{"formula": "Co3 Fe1 Ni4", "sg": "R3m", "xc": "DFT (PBEsol)", "remark": "another spin order may be lower", "magnetic moment [μB per formula unit]": 9.78}
{"formula": "Bi12 Ca16 S20 Sc15 Ta1", "sg": "R3m", "xc": "r2SCAN+rVV10", "remark": "the magnetic order is undecided", "net magnetic moment [μB/formula unit]": 2.10}
{"formula": "Be1 Ga3 Hf2 Zr4", "sg": "Amm2", "xc": "r2SCAN meta-GGA", "M_tot [μB per formula unit]": 3.2}
{"formula": "rokühnite (H4FeO2Cl2)", "xc": "PBEsol+U", "remark": "doubtful: it relaxed to a cell whose proportions differ from the given one's by over 8%; other calculations of this phase find no net moment", "total spin moment [μB per formula unit]": 4.00}
{"formula": "Cl2 Mn1 O6 Rb2 V2", "sg": "Cm", "xc": "r2SCAN+U", "net magnetic moment [μB/formula unit]": 0.00}
{"formula": "Ni5 O16 V4 Zn1", "sg": "C2/m", "xc": "DFT (PBEsol)", "remark": "another spin order may be lower", "magnetic moment per formula unit [μB]": 10.00}
{"formula": "Li11 N36 Ti24", "sg": "Pmmm", "xc": "DFT (PBEsol)", "total spin moment [μB per formula unit]": 0.00}
{"formula": "Mo1 Se6 Ta1 V2", "sg": "R3", "xc": "DFT (PBE)", "remark": "doubtful: the smearing may have much effect on the result; another spin order may be lower", "net magnetic moment [μB/formula unit]": 2.83}
{"formula": "Cu1 Fe1 Ga2 Rh4", "sg": "P4/mmm", "xc": "DFT-LDA", "net magnetic moment [μB per formula unit]": 4.40}
{"formula": "Al2 In1 Sc8", "sg": "Immm", "xc": "r2SCAN meta-GGA", "total magnetic moment [μB per formula unit]": 0.00}
{"formula": "Co1 Ru1", "sg": "P3m1", "xc": "PW91", "remark": "another spin order may be lower", "net magnetic moment [μB per formula unit]": 1.17}
{"formula": "F2 Na1 Nb1 O2", "sg": "P21/c", "xc": "r2SCAN meta-GGA", "total magnetic moment [μB/formula unit]": 0.00}